Simulation summary

Within r²SCAN+SOC, holes in ZrNiGe (Pnma) (remark: The undoped crystal's own electrons and holes change the coefficient by 10 μV/K or more up to 10²¹ per cm³ at 300 K, up to 10²¹ at 600 K and up to 10²¹ at 900 K, and the second set's often at heavier doping and lower temperature too. Those values, of which some even have their sign reversed, hang on the overlap, and on giving electrons and holes the same relaxation time. HSE06 gives these bands no gap) is found to have a Seebeck coefficient (1e+18 cm⁻³ doping, 300 K) of -42 μV/K, a Seebeck coefficient (1e+19 cm⁻³ doping, 300 K) of -41 μV/K, a Seebeck coefficient (1e+20 cm⁻³ doping, 300 K) of -35 μV/K and a Seebeck coefficient (1e+21 cm⁻³ doping, 300 K) of 29 μV/K. Within HSE06+SOC, free holes in RbLi₂(BH₄)₃ (#180) is found to have a Seebeck coefficient (1e+18 cm⁻³ doping, 300 K) of 579 μV/K, a Seebeck coefficient (1e+19 cm⁻³ doping, 300 K) of 382 μV/K, a Seebeck coefficient (1e+20 cm⁻³ doping, 300 K) of 191 μV/K and a Seebeck coefficient (1e+21 cm⁻³ doping, 300 K) of 60 μV/K. Within r²SCAN+SOC, holes in chalcopyrite ZnSnP2 (I-42d) is found to have a Seebeck coefficient (1e+18 cm⁻³ doping, 300 K) of 513 μV/K, a Seebeck coefficient (1e+19 cm⁻³ doping, 300 K) of 320 μV/K, a Seebeck coefficient (1e+20 cm⁻³ doping, 300 K) of 152 μV/K and a Seebeck coefficient (1e+21 cm⁻³ doping, 300 K) of 42 μV/K. Conduction electrons in calcium rhodium oxide (CaRh₂O₄) (#62) was studied in r²SCAN+SOC (remark: The undoped crystal's own electrons and holes change the coefficient by 10 μV/K or more up to 10¹⁸ per cm³ at 900 K, and the second set's often at heavier doping and lower temperature too. Those values hang on the gap, and on giving electrons and holes the same relaxation time. r2SCAN usually makes a gap too narrow. HSE06 gives these bands a gap of 2.76 eV), where its Seebeck coefficient (1e+18 cm⁻³ doping, 300 K) equals -497 μV/K, its Seebeck coefficient (1e+19 cm⁻³ doping, 300 K) equals -301 μV/K, its Seebeck coefficient (1e+20 cm⁻³ doping, 300 K) equals -132 μV/K and its Seebeck coefficient (1e+21 cm⁻³ doping, 300 K) equals -85 μV/K. Conduction electrons in Ba₂OI₂ (#72) was studied in r²SCAN+SOC, where its Seebeck coefficient (1e+18 cm⁻³ doping, 300 K) equals -416 μV/K, its Seebeck coefficient (1e+19 cm⁻³ doping, 300 K) equals -224 μV/K and its Seebeck coefficient (1e+20 cm⁻³ doping, 300 K) equals -74 μV/K. Within HSE06+SOC, conduction electrons in alpha-zinc pyrovanadate is found to have a Seebeck coefficient (1e+18 cm⁻³ doping, 300 K) of -698 μV/K, a Seebeck coefficient (1e+19 cm⁻³ doping, 300 K) of -500 μV/K, a Seebeck coefficient (1e+20 cm⁻³ doping, 300 K) of -302 μV/K and a Seebeck coefficient (1e+21 cm⁻³ doping, 300 K) of -110 μV/K. Within HSE06+SOC, free holes in CaTa₂O₃(PO₄)₂ (#15) is found to have a Seebeck coefficient (1e+18 cm⁻³ doping, 300 K) of 638 μV/K, a Seebeck coefficient (1e+19 cm⁻³ doping, 300 K) of 440 μV/K, a Seebeck coefficient (1e+20 cm⁻³ doping, 300 K) of 245 μV/K and a Seebeck coefficient (1e+21 cm⁻³ doping, 300 K) of 70 μV/K. Within HSE06+SOC, conduction electrons in silver titanium phosphate (AgTi₂(PO₄)₃) (#167) (remark: The electrons are so heavy that they may hop rather than move in bands, which the calculation assumes) is found to have a Seebeck coefficient (1e+18 cm⁻³ doping, 300 K) of -723 μV/K, a Seebeck coefficient (1e+19 cm⁻³ doping, 300 K) of -525 μV/K, a Seebeck coefficient (1e+20 cm⁻³ doping, 300 K) of -327 μV/K and a Seebeck coefficient (1e+21 cm⁻³ doping, 300 K) of -133 μV/K. Holes in BaSi4O9 (P321) was studied in HSE06+SOC, where its Seebeck coefficient (1e+18 cm⁻³ doping, 300 K) equals 649 μV/K, its Seebeck coefficient (1e+19 cm⁻³ doping, 300 K) equals 451 μV/K, its Seebeck coefficient (1e+20 cm⁻³ doping, 300 K) equals 258 μV/K and its Seebeck coefficient (1e+21 cm⁻³ doping, 300 K) equals 95 μV/K. Within r²SCAN+SOC, free holes in BiGa₂BO₆ (#15) is found to have a Seebeck coefficient (1e+18 cm⁻³ doping, 300 K) of 658 μV/K, a Seebeck coefficient (1e+19 cm⁻³ doping, 300 K) of 460 μV/K, a Seebeck coefficient (1e+20 cm⁻³ doping, 300 K) of 265 μV/K and a Seebeck coefficient (1e+21 cm⁻³ doping, 300 K) of 98 μV/K. Free holes in SrSi₇N₁₀ (#7) was studied in HSE06+SOC, where its Seebeck coefficient (1e+18 cm⁻³ doping, 300 K) equals 642 μV/K, its Seebeck coefficient (1e+19 cm⁻³ doping, 300 K) equals 444 μV/K, its Seebeck coefficient (1e+20 cm⁻³ doping, 300 K) equals 250 μV/K and its Seebeck coefficient (1e+21 cm⁻³ doping, 300 K) equals 84 μV/K. Free holes in AsS₂ (#2) was studied in HSE06+SOC, where its Seebeck coefficient (1e+18 cm⁻³ doping, 300 K) equals 628 μV/K, its Seebeck coefficient (1e+19 cm⁻³ doping, 300 K) equals 430 μV/K, its Seebeck coefficient (1e+20 cm⁻³ doping, 300 K) equals 234 μV/K and its Seebeck coefficient (1e+21 cm⁻³ doping, 300 K) equals 74 μV/K. Within r²SCAN+SOC, conduction electrons in strontium zinc phosphide (Sr₂ZnP₂) (#36) is found to have a Seebeck coefficient (1e+18 cm⁻³ doping, 300 K) of -430 μV/K, a Seebeck coefficient (1e+19 cm⁻³ doping, 300 K) of -241 μV/K, a Seebeck coefficient (1e+20 cm⁻³ doping, 300 K) of -92 μV/K and a Seebeck coefficient (1e+21 cm⁻³ doping, 300 K) of -38 μV/K. Within HSE06+SOC, holes in Na2SiO3 (Cmc21) is found to have a Seebeck coefficient (1e+18 cm⁻³ doping, 300 K) of 760 μV/K, a Seebeck coefficient (1e+19 cm⁻³ doping, 300 K) of 562 μV/K, a Seebeck coefficient (1e+20 cm⁻³ doping, 300 K) of 366 μV/K and a Seebeck coefficient (1e+21 cm⁻³ doping, 300 K) of 183 μV/K. Conduction electrons in molybdenum(IV) telluride (MoTe₂) (#187) was studied in HSE06+SOC, where its Seebeck coefficient (1e+18 cm⁻³ doping, 300 K) equals -628 μV/K, its Seebeck coefficient (1e+19 cm⁻³ doping, 300 K) equals -430 μV/K, its Seebeck coefficient (1e+20 cm⁻³ doping, 300 K) equals -237 μV/K and its Seebeck coefficient (1e+21 cm⁻³ doping, 300 K) equals -82 μV/K. Within HSE06+SOC, conduction electrons in rubidium copper tantalum sulfide (Rb₂CuTaS₄) (#70) is found to have a Seebeck coefficient (1e+18 cm⁻³ doping, 300 K) of -690 μV/K, a Seebeck coefficient (1e+19 cm⁻³ doping, 300 K) of -492 μV/K, a Seebeck coefficient (1e+20 cm⁻³ doping, 300 K) of -292 μV/K and a Seebeck coefficient (1e+21 cm⁻³ doping, 300 K) of -91 μV/K. Electrons in Ba2CaUO6 (P21/c) was studied in r²SCAN+SOC (remark: The undoped crystal's own electrons and holes change the coefficient by 10 μV/K or more up to 10¹⁸ per cm³ at 900 K, and the second set's often at heavier doping and lower temperature too. Those values hang on the gap, and on giving electrons and holes the same relaxation time. r2SCAN usually makes a gap too narrow. HSE06 gives these bands a gap of 3.81 eV; The electrons are so heavy that they may hop rather than move in bands, which the calculation assumes), where its Seebeck coefficient (1e+18 cm⁻³ doping, 300 K) equals -816 μV/K, its Seebeck coefficient (1e+19 cm⁻³ doping, 300 K) equals -618 μV/K, its Seebeck coefficient (1e+20 cm⁻³ doping, 300 K) equals -419 μV/K and its Seebeck coefficient (1e+21 cm⁻³ doping, 300 K) equals -214 μV/K. Within r²SCAN+SOC, free holes in SbSeS₅ (#1) is found to have a Seebeck coefficient (1e+18 cm⁻³ doping, 300 K) of 682 μV/K, a Seebeck coefficient (1e+19 cm⁻³ doping, 300 K) of 484 μV/K, a Seebeck coefficient (1e+20 cm⁻³ doping, 300 K) of 287 μV/K and a Seebeck coefficient (1e+21 cm⁻³ doping, 300 K) of 94 μV/K.